DFT results

r2SCAN meta-GGA gives Ca3ZnAl3Ge2 [P-62m] a worst-axis ρ0λ of 28.1 ×10⁻¹⁶ Ω m².
r2SCAN meta-GGA predicts that Y2Ag2GeSi [P-6m2] has a worst-axis ρ0λ of 107 ×10⁻¹⁶ Ω m².
r2SCAN meta-GGA predicts that RhZn13 [C2/m] has a worst-axis ρ0λ of 17.9 ×10⁻¹⁶ Ω m².
r2SCAN meta-GGA predicts that MgPd2Sn [P4/mmm] has a worst-axis ρ0λ of 10.4 ×10⁻¹⁶ Ω m².